crystal	space group	theory	remark	result
tetragonal Sb$_{2}$Se$_{8}$I	I422, tetragonal	PET-OMat-S (machine-learned potential)	-	cell volume 1329 Å³; number of atoms in the cell 44
rhombohedral silver(I) cyanide (AgCN)	R3m, rhombohedral	r²SCAN+D3(BJ)-ATM	doubtful: it relaxed to a cell whose proportions differ from the given one's by over 8%	volume of the conventional unit cell (hexagonal axes) 155.5 Å³; number of formula units Z 3
orthorhombic Li$_{3}$Mg$_{2}$Sn$_{3}$	Immm, orthorhombic	r²SCAN+rVV10	-	unit-cell volume (16 atoms) 337.3 Å³; volume per atom 21.08 Å³
orthorhombic K$_{4}$Au$_{2}$PSb	Amm2, orthorhombic	r2SCAN meta-GGA	-	unit cell volume 500.6 Å³; number of formula units Z 2
monoclinic Ba$_{3}$Sc$_{2}$Bi$_{4}$	C2/m, monoclinic	r2SCAN meta-GGA	-	unit cell volume (18 atoms) 716.1 Å³
monoclinic MgNiO$_{2}$(OH)$_{2}$	P2$_{1}$/c, monoclinic	r²SCAN+rVV10	-	volume of the unit cell (Z = 2) 118.7 Å³
CH3B3O3	I212121	DFT (PBE)	-	unit-cell volume (40 atoms) 806.8 Å³
monoclinic ordered YSc$_{0.5}$In$_{0.5}$GaN$_{3}$	Cm, monoclinic	PET-OMat-S (machine-learned potential)	-	unit cell volume 300.5 Å³; number of atoms in the cell 24